Fe14CoNi [I4/mmm], +1% biaxial strain in the (001) plane | GGA-PBEsol | strain along the (001) plane normal: -1.009 %
tetragonal ordered Zr$_{0.8}$Ti$_{0.2}$Mg [P4/mmm], biaxial ε$_{∥}$ = -1%, (001) plane | r2SCAN meta-GGA | strain along the (001) plane normal: 1.510 %
tetragonal silver tetrathiophosphate (Ag$_{3}$PS$_{4}$) [I$\bar{4}$2m], biaxial ε$_{∥}$ = -3%, (001) plane | HSE06 hybrid DFT | strain along the (001) plane normal: 4.169 %